First-principles data

V4O7F5 [P1, no. 1]
functional: HSE06
computed minimum direct band gap: 2.83 eV

In2SeS, sheet, two monolayers in the same orientation, sulfur above selenium
functional: rev-vdW-DF2
interlayer binding energy Eb of the two sheets: 0.152 J m-2

BaLaCuTe3 [Pnma], at 300 K
functional: r²SCAN+rVV10
phonon frequency below which 50% of the heat is carried: 34 cm-1
phonon frequency below which 90% of the heat is carried: 89 cm-1

Cr2RhC [R3m, no. 160]
functional: r²SCAN
ε1 at 633 nm: -11
ε″(633 nm): 34

CaLaNS [R3m, no. 160]
functional: r²SCAN
average on-site IFC (Ca): 92 N/m
average on-site IFC (La): 160 N/m
average on-site IFC (N): 93 N/m
average on-site IFC (S): 102 N/m

CsLuCdTe3 [Cmcm]
functional: HSE06
net spin moment: 0.00 μB per atom

Ga0.375Al0.625As–Ga0.1875Al0.8125As heterointerface on GaAs(001)
functional: HSE06 with spin–orbit coupling
conduction-band edge of Ga0.1875Al0.8125As above that of Ga0.375Al0.625As: -0.101 eV
valence-band edge of Ga0.375Al0.625As above that of Ga0.1875Al0.8125As: 0.114 eV
computed band gap Eg of Ga0.375Al0.625As: 1.955 eV
computed band gap Eg of Ga0.1875Al0.8125As: 1.967 eV

ScGa6Al2 [P2_1/c, no. 14]
functional: r²SCAN
ε2^inter(3 eV): 18
ε2^inter(5 eV): 5.0